DFT results

formula  space group  system  theory  result
Mg3HgS4  Pmn21  self-trapped hole  r2SCAN meta-GGA  polaron self-trapping energy 0.28 eV; E_t − E_v 1.37 eV; strain energy of the distorted lattice 1.09 eV
Zn3Ga2Al  P63/mmc, No. 194  -  r2SCAN meta-GGA  formation energy per atom 0.10 eV atom⁻¹